Calculated properties

At the DFT (r2SCAN) level, Cs4Ni3IrO8 (space group Amm2) shows a cell volume of 721.6 Å³ and a number of formula units Z of 2.
At the DFT (r2SCAN) level, hexagonal TiFeAs (space group P-62m, #189) shows a cell volume (9 atoms) of 125.2 Å³ and a volume per atom of 13.91 Å³.
At the DFT (PBEsol) level, Ba2YAuO6 (space group Fm-3m) shows a unit cell volume of 578.2 Å³, a number of atoms in the cell of 40 and a volume per atom of 14.45 Å³.
According to r²SCAN+rVV10, trigonal Cs2SnF6 (space group P-3m1, #164) has a unit cell volume of 166.8 Å³ and a number of formula units Z of 1.